DFT results

1. monoclinic CdNa2GeO4 (space group Pc): DD-r²SCANH with spin-orbit coupling minimum direct energy gap less the fundamental gap with the dielectric-dependent hybrid DD-r²SCANH 0.10 eV
2. orthorhombic SnK2Cl2F2 (space group Pnma): DD-r²SCANH with spin-orbit coupling minimum direct energy gap less the fundamental gap with the dielectric-dependent hybrid DD-r²SCANH 0.07 eV
3. monoclinic SnTi3O7 (space group P21/m): DD-r²SCANH with spin-orbit coupling minimum direct energy gap less the fundamental gap with the dielectric-dependent hybrid DD-r²SCANH 0.17 eV
4. orthorhombic AlGaF6 (space group Imma): DD-r²SCANH with spin-orbit coupling minimum direct energy gap less the fundamental gap with the dielectric-dependent hybrid DD-r²SCANH 0.15 eV
5. Mg3CdS4 (space group Pmn21): DD-r²SCANH with spin-orbit coupling minimum direct energy gap less the fundamental gap with the dielectric-dependent hybrid DD-r²SCANH 0.00 eV
6. tetragonal Zn2CdMgS4 (space group I-4): DD-r²SCANH with spin-orbit coupling minimum direct energy gap less the fundamental gap with the dielectric-dependent hybrid DD-r²SCANH 0.00 eV
7. orthorhombic Ca2Tl2O5 (space group Cmc21): DD-r²SCANH with spin-orbit coupling minimum direct energy gap less the fundamental gap with the dielectric-dependent hybrid DD-r²SCANH 0.24 eV